Computed values

1. LaScO₃ (lanthanum scandate) in R3̄c: r2SCAN+U volume of the conventional unit cell (hexagonal axes) 398.7 Å³, number of formula units Z 6